{"compound": "Ca2SrSn2O7", "space_group": "#139", "method": "r2SCAN+D3(BJ)", "unit cell volume [Å³]": 322.6, "number of formula units Z": 2, "volume per atom [Å³]": 13.44}
{"compound": "LiMg2InO4", "space_group": "#65", "method": "r2SCAN meta-GGA", "cell volume V [Å³]": 160.6, "number of atoms in the cell": 16}
{"compound": "V2Ru3In", "space_group": "P4/mmm", "method": "PET-MAD-S 1.6 (machine-learned potential)", "unit cell volume (Z = 1) [Å³]": 87.81}
{"compound": "YSb3O6", "space_group": "#148", "method": "HSE06 hybrid DFT", "cell volume V (hexagonal axes, 60 atoms) [Å³]": 999.6}
{"compound": "Ca2Pt5InAl2", "space_group": "#127", "method": "r2SCAN meta-GGA", "cell volume V [Å³]": 357.6, "number of formula units Z": 2}
{"compound": "Mo2Cl3F3", "space_group": "#63", "method": "r2SCAN+rVV10", "volume of the unit cell (Z = 4) [Å³]": 623.4}
{"compound": "TiNiSi2", "space_group": "#59", "method": "DFT (PBEsol)", "unit cell volume (Z = 2) [Å³]": 104.0}
{"compound": "P2H4Cl2", "space_group": "P-1", "method": "r2SCAN+D4", "unit cell volume (8 atoms) [Å³]": 131.8}
{"compound": "violarite (FeNi2S4)", "method": "DFT (PBEsol)", "volume of the conventional unit cell [Å³]": 789.9, "number of atoms in the cell": 56, "volume per atom [Å³]": 14.11}
{"compound": "bcc Ti", "method": "GFN1-xTB (tight binding)", "cell volume V [Å³]": 35.46, "number of atoms in the cell": 2, "volume per atom [Å³]": 17.73}
{"compound": "LiGaO2", "space_group": "#122", "method": "r2SCAN+rVV10", "unit cell volume [Å³]": 169.6, "number of formula units Z": 4}
{"compound": "SrAl2ZrO6", "space_group": "#155", "method": "MACE-MPA-0 (machine-learned potential)", "unit cell volume (hexagonal axes) [Å³]": 315.9, "number of formula units Z": 3, "volume per atom [Å³]": 10.53}
{"compound": "Ba2MnCoO6", "space_group": "#164", "method": "DFT (PBEsol)", "remark": "doubtful", "cell volume [Å³]": 128.3, "number of atoms in the cell": 10, "volume per atom [Å³]": 12.83}
{"compound": "AgTlI2", "space_group": "#140", "method": "DFT (PBEsol)", "unit cell volume (16 atoms) [Å³]": 509.8}
{"compound": "HfZrNiCo", "space_group": "#216", "method": "r2SCAN+rVV10", "remark": "doubtful: a missing or small moment may come from starting with too little spin, or none", "volume of the unit cell [Å³]": 250.1, "number of formula units Z": 4, "volume per atom [Å³]": 15.63}
{"compound": "Ru5Si3", "space_group": "#193", "method": "PET-OMat-S (machine-learned potential)", "cell volume V [Å³]": 215.2, "number of atoms in the cell": 16, "volume per atom [Å³]": 13.45}
{"compound": "MgYGaO4", "space_group": "#107", "method": "DFT (PBE)", "volume of the unit cell (Z = 2) [Å³]": 164.2}
{"compound": "BaSrTi2O6", "space_group": "#123", "method": "rigid-ion Morse (force field)", "cell volume (10 atoms) [Å³]": 124.5, "volume per atom [Å³]": 12.45}
{"compound": "WMoS2Se2", "space_group": "P3m1", "method": "r2SCAN+D3(BJ)", "volume of the unit cell [Å³]": 114.7, "number of atoms in the cell": 6}
{"compound": "Bi2GeS5", "space_group": "#14", "method": "r2SCAN+rVV10", "unit cell volume (Z = 4) [Å³]": 749.1}
{"compound": "BaSbO3", "space_group": "#148", "method": "HSE06 hybrid DFT", "unit cell volume (hexagonal axes) [Å³]": 455.1, "number of formula units Z": 6}
{"compound": "NbCoP", "space_group": "#62", "method": "r2SCAN meta-GGA", "unit cell volume (12 atoms) [Å³]": 151.9}
{"compound": "HfV2N", "space_group": "Cmmm", "method": "r2SCAN meta-GGA", "unit cell volume (Z = 2) [Å³]": 104.8, "volume per atom [Å³]": 13.10}
{"compound": "Li2ScAg11B4", "space_group": "#164", "method": "r2SCAN meta-GGA", "volume of the unit cell [Å³]": 266.9, "number of atoms in the cell": 18}
{"compound": "Ti2FeN", "space_group": "#194", "method": "DFT-LDA", "remark": "doubtful", "volume of the unit cell [Å³]": 87.36, "number of atoms in the cell": 8}
{"compound": "Zr2CB", "space_group": "P4/mmm", "method": "MACE-MPA-0 (machine-learned potential)", "volume of the unit cell (4 atoms) [Å³]": 56.17}
{"compound": "CoCu4Al2", "space_group": "#107", "method": "EAM (force field)", "cell volume V [Å³]": 185.4, "number of atoms in the cell": 14}
{"compound": "BaSrCa4O6", "space_group": "#12", "method": "PET-OMat-S (machine-learned potential)", "cell volume V (24 atoms) [Å³]": 383.5}
{"compound": "Na2InGaH4", "space_group": "#38", "method": "DFT (PBEsol)", "unit cell volume [Å³]": 252.2, "number of formula units Z": 2, "volume per atom [Å³]": 15.76}
{"compound": "YInO3", "space_group": "R32", "method": "SevenNet-0 (machine-learned potential)", "cell volume (hexagonal axes, Z = 6) [Å³]": 425.5, "volume per atom [Å³]": 14.18}
{"compound": "CsMoI4", "space_group": "#160", "method": "r2SCAN+rVV10", "conventional cell volume (hexagonal axes, Z = 9) [Å³]": 2268}
{"compound": "NbHfSTe3", "space_group": "#156", "method": "optPBE-vdW", "conventional cell volume (Z = 1) [Å³]": 166.3}